DFT results

C₅H₅NO₃S in P2₁/c by rVV10 → conventional cell volume (60 atoms) 579.0 Å³
RbGaH₃ in P2₁/c by r2SCAN → conventional cell volume (Z = 4) 373.6 Å³, volume per atom 18.68 Å³
B-V₂O₅ in C2/c by r2SCAN+rVV10 → conventional cell volume (Z = 4) 281.7 Å³
La₂ScSi₂ in P4/mbm by r2SCAN → conventional cell volume 255.9 Å³, number of formula units Z 2, volume per atom 25.59 Å³
dhcp Pd in P63/mmc by EAM (force field) → conventional cell volume (4 atoms) 59.10 Å³, volume per atom 14.77 Å³
Sc₂Cu₂Sn in P4/mbm by LAK → conventional cell volume (10 atoms) 186.5 Å³
TlNbO3 in R3m by MACE-MPA-0 (machine-learned potential) → conventional cell volume (hexagonal axes) 215.6 Å³, number of atoms in the cell 15
Al₂MoO₆ in P4₂/mnm by WC → conventional cell volume (18 atoms) 173.8 Å³
ZnAl₂TiN₄ in Pc by r2SCAN → conventional cell volume (Z = 2) 178.7 Å³
Ca₃CoHfO₆ in C2/c by r2SCAN+U+rVV10 → conventional cell volume 561.4 Å³, number of formula units Z 4, volume per atom 12.76 Å³
ScB₅N₆ in P6̄m2 by PBE+D3(BJ) → conventional cell volume 122.3 Å³, number of atoms in the cell 12
CaZnSi in P6₃/mmc by LDA → conventional cell volume (Z = 2) 117.5 Å³
Cs2ScCl5 in P4/mmm by HSE12s → conventional cell volume 290.8 Å³, number of formula units Z 1
CoNi₆Sb in P4/mmm by PET-OMat-S (machine-learned potential) → conventional cell volume (8 atoms) 95.08 Å³
InAt in Fm3̄m by WC → conventional cell volume (8 atoms) 322.6 Å³
Co2FeAl in Fm-3m by HSE06 → conventional cell volume (Z = 4) 183.9 Å³